Computed values

According to r2SCAN, La5Co2 (C2/c) has a bulk modulus K of 36 GPa.

According to r2SCAN, BaIr2Si2 (P21/c) has a bulk modulus K of 129 GPa.

At the r2SCAN level, Dy3ReO7 (C2221) shows a bulk modulus K of 161 GPa.

According to optB86b-vdW, rock-salt LiCl has a bulk modulus K of 35 GPa. Measurements on it find a bulk modulus of 29.8 GPa (rocksalt, 293 K).

According to r2SCAN, Zr2TiNi4P4 (Pm) has a bulk modulus K of 167 GPa.

According to MACE-MPA-0 (machine-learned potential), Ta2Ti3C2N3 (P-6m2) has a bulk modulus K of 287 GPa.

According to r2SCAN, Zr4SnC3 (P63/mmc) has a bulk modulus K of 170 GPa.

According to r2SCAN, Ca2Au2Al3 (C2/m) has a bulk modulus K of 67 GPa.

At the PBEsol level, pyrochlore La2Hf2O7 (Fd-3m) shows a bulk modulus K of 174 GPa.

According to r2SCAN, Ba4Mo3O10 (I4/mmm) has a bulk modulus K of 151 GPa.

At the r2SCAN+D4 level, Ac2HPO2 (Imm2) shows a bulk modulus K of 66 GPa.

According to PET-OMat, Reuss's bound at 300 K, on a structure that the potential relaxed and DFT didn't, orthorhombic BeSiN2 (Pna21) has a bulk modulus K of 218 GPa.

At the r2SCAN+U level, Fe2HfF8 (I-42m) shows a bulk modulus K of 122 GPa.

At the r2SCAN level, OsSbTe (P21/c) shows a bulk modulus K of 132 GPa.

According to r2SCAN+rVV10, Cr2TaS6 (C2/m) has a bulk modulus K of 39 GPa.

At the r2SCAN level, Cu2WO4 (P-1) shows a bulk modulus K of 60 GPa.

At the r2SCAN+rVV10 level, La6FeBi2 (Fm-3m) shows a bulk modulus K of 42 GPa.

According to MACE-MPA-0 (machine-learned potential), SrPb4Se4S (Immm) has a bulk modulus K of 45 GPa.

According to MACE-MPA-0 (machine-learned potential), Sc4ZrNi5 (P4/mmm) has a bulk modulus K of 108 GPa.

According to r2SCAN+rVV10, Ba2CdP2 (Cmc21) has a bulk modulus K of 43 GPa.

At the r2SCAN+rVV10 level, CaHgPb (P63mc) shows a bulk modulus K of 47 GPa.

At the r2SCAN level, CaSnF6 (Fm-3m) shows a bulk modulus K of 62 GPa.

According to r2SCAN+rVV10, C14H8Br2 (P21) has a bulk modulus K of 13 GPa.

According to PET-OMAD-S+D3(BJ) (machine-learned potential), Hg2Zn4SeTe5 (P3m1) has a bulk modulus K of 52 GPa.